{"compound": "Pb2SnBr6", "space_group": "R-3m, no. 166", "method": "r2SCAN+rVV10", "unit cell volume (hexagonal axes) [Å³]": 935.8, "number of atoms in the cell": 27}
{"compound": "BeZnMg6S8", "space_group": "Amm2, no. 38", "method": "HSE06", "unit cell volume (Z = 2) [Å³]": 675.1, "volume per atom [Å³]": 21.10}